At the r2SCAN+rVV10 level, KLiPu2Cl8 (potassium lithium plutonium chloride) [#10] shows a sizes of spin moments (with spin-orbit coupling, Pu) of 4.51 μB.